r2SCAN gives SrAu2GaSn (I-4m2) an optical dielectric constant (real part, 633 nm) of -14 and an imaginary part of the relative permittivity at 633 nm of 13.